Calculated properties

r2SCAN+rVV10 predicts that Cs3Y3NpSe8 (R-3m) has a selenium 4p occupation number per atom of 4.8 and a barycentre of the filled part of the Se 4p band referenced to the valence band edge E_v of -1.55 eV. r2SCAN + spin-orbit coupling predicts that CoGa5Rh6 (Immm, no. 71) has an orbital magnetic moment of cobalt with spins along c of 0.105 Bohr magnetons and a μ_orb of Co (spins ∥ b) of 0.099 Bohr magnetons. r2SCAN+rVV10 gives cubic VN(100) grown on rhombohedral KNdTe2(10-11) a minimum atom–atom distance between film and substrate of 2.80 Å and an interface dipole of 0.732 eV. r2SCAN predicts that Nb2Sr (Pmma, no. 51) has a theoretical E_gap of 0.0 eV.